DFT results

a Ti(0001)/Ta2C(0001) stack was studied in r²SCAN+rVV10, where its interfacial distance equals 2.44 Å.
Within r²SCAN+rVV10, a Fe(110)/YOF(0001) stack is found to have an interfacial distance of 2.26 Å.
Within r²SCAN+rVV10, a Pt(001)/CaF2(110) stack is found to have an interfacial distance of 2.54 Å.
Ni(111) on Ti-ended CaTiO3(010) (orthorhombic perovskite structure) was studied in r²SCAN+rVV10, where its interfacial distance equals 1.61 Å.
a Sb(0001)/CeO2(111) stack was studied in r²SCAN+rVV10, where its interfacial distance equals 2.27 Å.
Within r²SCAN+rVV10, an Al(111)/LiTaO3(11−20) stack is found to have an interfacial distance of 1.88 Å.
Within r²SCAN+rVV10, a Cd(0001)/baddeleyite-structured ZrO2(−111) stack is found to have an interfacial distance of 2.44 Å.
Within r²SCAN+rVV10, an Y(0001)/LiTaO3(10−10) stack is found to have an interfacial distance of 1.00 Å.